r2SCAN with HSE06's shift gives a-(In2O3)0.463(Al2O3)0.19(SnO2)0.231(ZnO)0.116 (remark: a learned potential made the glass) a refractive index at 633 nm of 2.015.
r2SCAN with HSE06's shift predicts that amorphous Ga52Zn34Sn14 oxide (remark: a learned potential made the glass) has a refractive index at 633 nm of 1.971.
r2SCAN with HSE06's shift predicts that a-(ZnO)0.66(ZrO2)0.26(SnO2)0.08 (remark: a learned potential made the glass) has a refractive index at 633 nm of 2.055.
r2SCAN with HSE06's shift predicts that amorphous Sn69In23Al8 oxide (remark: a learned potential made the glass) has a refractive index at 633 nm of 2.068.
r2SCAN with HSE06's shift predicts that a-(In2O3)0.212(SnO2)0.424(MgO)0.364 (remark: a learned potential made the glass) has a refractive index at 633 nm of 1.996.